Simulation summary

formula, symmetry, theory, result
tetragonal V₈Ga, I4/mmm, r2SCAN meta-GGA, states at the Fermi level per eV per atom of its element (V 3d) 0.96; states at the Fermi level per eV per atom of its element (Ga 4s) 0.017; states at the Fermi level per eV per atom of its element (Ga 4p) 0.25
Sc2MoInC, P4/mmm, r2SCAN meta-GGA, states at the Fermi level per eV per atom of its element (Sc 3d) 0.36; states at the Fermi level per eV per atom of its element (Mo 4d) 1.23; states at the Fermi level per eV per atom of its element (In 5s) 0.014; states at the Fermi level per eV per atom of its element (In 5p) 0.098; states at the Fermi level per eV per atom of its element (C 2p) 0.064
cubic Mn₃S₄, Fd3̄m, r2SCAN meta-GGA, states at the Fermi level per eV per atom of its element (Mn 3d) 0.44; states at the Fermi level per eV per atom of its element (S 3p) 0.50
monoclinic Y₄Co₂Ga₅, P2/m, r2SCAN meta-GGA, states at the Fermi level per eV per atom of its element (Y 4d) 0.56; states at the Fermi level per eV per atom of its element (Co 3d) 0.60; states at the Fermi level per eV per atom of its element (Ga 4s) 0.033; states at the Fermi level per eV per atom of its element (Ga 4p) 0.44
orthorhombic Ca₃YIn₂, Pmc2₁, r2SCAN meta-GGA, states at the Fermi level per eV per atom of its element (Ca 3d) 0.49; states at the Fermi level per eV per atom of its element (Y 4d) 1.03; states at the Fermi level per eV per atom of its element (In 5s) 0.014; states at the Fermi level per eV per atom of its element (In 5p) 0.84
SrCo2Si, R-3m, r2SCAN meta-GGA, states at the Fermi level per eV per atom of its element (Sr 4d) 0.11; states at the Fermi level per eV per atom of its element (Co 3d) 0.30; states at the Fermi level per eV per atom of its element (Si 3p) 0.23
La4NiGe3, Pmm2, r2SCAN meta-GGA, states at the Fermi level per eV per atom of its element (La 5d) 0.84; states at the Fermi level per eV per atom of its element (La 4f) 0.093; states at the Fermi level per eV per atom of its element (Ni 3d) 0.53; states at the Fermi level per eV per atom of its element (Ge 4s) 0.025; states at the Fermi level per eV per atom of its element (Ge 4p) 0.35
hexagonal Sc₂Rh₁₂P₇, P6̄, r2SCAN meta-GGA, states at the Fermi level per eV per atom of its element (Sc 3d) 0.58; states at the Fermi level per eV per atom of its element (Rh 4d) 0.71; states at the Fermi level per eV per atom of its element (P 3p) 0.26
Zr6Ni16Ge7, Fm-3m, r2SCAN meta-GGA, states at the Fermi level per eV per atom of its element (Zr 4d) 0.65; states at the Fermi level per eV per atom of its element (Ni 3d) 0.57; states at the Fermi level per eV per atom of its element (Ge 4s) 0.029; states at the Fermi level per eV per atom of its element (Ge 4p) 0.29
orthorhombic Sc₃Zr, Pmm2, r2SCAN meta-GGA, states at the Fermi level per eV per atom of its element (Sc 3d) 0.91; states at the Fermi level per eV per atom of its element (Zr 4d) 1.30
orthorhombic BaSrAuGe₃, Fmmm, r2SCAN meta-GGA, states at the Fermi level per eV per atom of its element (Ba 5d) 0.16; states at the Fermi level per eV per atom of its element (Sr 4d) 0.18; states at the Fermi level per eV per atom of its element (Au 5d) 0.028; states at the Fermi level per eV per atom of its element (Ge 4s) 0.006; states at the Fermi level per eV per atom of its element (Ge 4p) 0.14
Hf4C2N, C2/m, r2SCAN meta-GGA, states at the Fermi level per eV per atom of its element (Hf 5d) 0.43; states at the Fermi level per eV per atom of its element (C 2p) 0.086; states at the Fermi level per eV per atom of its element (N 2p) 0.12
monoclinic Pd₂Ag₃, P2₁/m, r2SCAN meta-GGA, states at the Fermi level per eV per atom of its element (Pd 4d) 0.58; states at the Fermi level per eV per atom of its element (Ag 4d) 0.043
monoclinic Ni₂CrSe₆, C2/m, r2SCAN+rVV10, states at the Fermi level per eV per atom of its element (Ni 3d) 0.10; states at the Fermi level per eV per atom of its element (Cr 3d) 0.22; states at the Fermi level per eV per atom of its element (Se 4p) 0.38
rhombohedral NbTe₂, R3m, r2SCAN+rVV10, states at the Fermi level per eV per atom of its element (Nb 4d) 0.80; states at the Fermi level per eV per atom of its element (Te 5s) 0.009; states at the Fermi level per eV per atom of its element (Te 5p) 0.16
monoclinic Na₂NbReO₆, P2₁/c, r2SCAN meta-GGA, states at the Fermi level per eV per atom of its element (Nb 4d) 0.19; states at the Fermi level per eV per atom of its element (Re 5d) 1.09; states at the Fermi level per eV per atom of its element (O 2p) 0.11
Cr3RhP4, Pm, r2SCAN meta-GGA, states at the Fermi level per eV per atom of its element (Cr 3d) 0.79; states at the Fermi level per eV per atom of its element (Rh 4d) 0.47; states at the Fermi level per eV per atom of its element (P 3p) 0.17
orthorhombic LaZn₂Ga₄, Cmmm, r2SCAN meta-GGA, states at the Fermi level per eV per atom of its element (La 5d) 0.52; states at the Fermi level per eV per atom of its element (La 4f) 0.14; states at the Fermi level per eV per atom of its element (Zn 3d) 0.013; states at the Fermi level per eV per atom of its element (Ga 4s) 0.076; states at the Fermi level per eV per atom of its element (Ga 4p) 0.29
tetragonal Sc₃Pd₂, P4/mmm, r2SCAN meta-GGA, states at the Fermi level per eV per atom of its element (Sc 3d) 0.73; states at the Fermi level per eV per atom of its element (Pd 4d) 0.18
tetragonal TaPd, P4/nmm, r2SCAN meta-GGA, states at the Fermi level per eV per atom of its element (Ta 5d) 0.58; states at the Fermi level per eV per atom of its element (Pd 4d) 0.13
orthorhombic Sn₅PTe₄, Imm2, r2SCAN+rVV10, states at the Fermi level per eV per atom of its element (Sn 5s) 0.17; states at the Fermi level per eV per atom of its element (Sn 5p) 0.17; states at the Fermi level per eV per atom of its element (P 3p) 0.45; states at the Fermi level per eV per atom of its element (Te 5s) 0.019; states at the Fermi level per eV per atom of its element (Te 5p) 0.33
orthorhombic InSb₃, Cmcm, r2SCAN+rVV10, states at the Fermi level per eV per atom of its element (In 5s) 0.11; states at the Fermi level per eV per atom of its element (In 5p) 0.17; states at the Fermi level per eV per atom of its element (Sb 5s) 0.035; states at the Fermi level per eV per atom of its element (Sb 5p) 0.37
rhombohedral Pd₂Sn₄Sb, R3̄m, r2SCAN meta-GGA, states at the Fermi level per eV per atom of its element (Pd 4d) 0.24; states at the Fermi level per eV per atom of its element (Sn 5s) 0.13; states at the Fermi level per eV per atom of its element (Sn 5p) 0.39; states at the Fermi level per eV per atom of its element (Sb 5s) 0.077; states at the Fermi level per eV per atom of its element (Sb 5p) 0.54
orthorhombic SrLaAu₁₀, Pmmm, r2SCAN meta-GGA, states at the Fermi level per eV per atom of its element (Sr 4d) 0.51; states at the Fermi level per eV per atom of its element (La 5d) 1.01; states at the Fermi level per eV per atom of its element (La 4f) 0.12; states at the Fermi level per eV per atom of its element (Au 5d) 0.11